## Al7Cu2Y2La (R-3m)
r2SCAN results
volume of the conventional unit cell (hexagonal axes, 36 atoms): 678.6 Å³

## ZnCuTi6 (P4/mmm)
r2SCAN results
volume of the conventional unit cell (8 atoms): 126.9 Å³
volume per atom: 15.86 Å³

## Ta2Ge (I4/mmm)
SOGGA results
volume of the conventional unit cell: 99.68 Å³
number of atoms in the cell: 6

## Ir2Hf3Y (Fmm2)
r2SCAN results
volume of the conventional unit cell (24 atoms): 499.9 Å³

## Ga3Rh (P42/mnm)
rev-vdW-DF2 results
volume of the conventional unit cell (16 atoms): 282.9 Å³
volume per atom: 17.68 Å³

## NbAuF10 (P-1)
r2SCAN+rVV10 results
volume of the conventional unit cell: 344.4 Å³
number of atoms in the cell: 24

## Ni4SiPd3 (Pm)
PET-OMat-S (machine-learned potential) results
volume of the conventional unit cell (8 atoms): 101.0 Å³
volume per atom: 12.63 Å³

## LaLu3N4 (Pm-3m)
LDA results
volume of the conventional unit cell (Z = 1): 112.3 Å³

## AgSbF6 (R-3)
PBEsol+D3(BJ) results
volume of the conventional unit cell (hexagonal axes): 333.1 Å³
number of atoms in the cell: 24
volume per atom: 13.88 Å³

## BaSi2 (P6/mmm)
PET-MAD-S 1.6 (machine-learned potential) results
volume of the conventional unit cell: 75.14 Å³
number of formula units Z: 1

## Cu2AgCo9 (P-1)
PBEsol results
volume of the conventional unit cell (Z = 2): 266.5 Å³

## GaSe (F-43m)
vdW-DF-C09 results
volume of the conventional unit cell (8 atoms): 233.8 Å³
volume per atom: 29.23 Å³